Computed values

crystal & symmetry & system & functional & direction-averaged surface stress (tensile positive) [N/m] \\
\hline
AuRhS2 & R-3m & (01-15) surface, ending in half a plane of Au over S & r²SCAN & 0.6 \\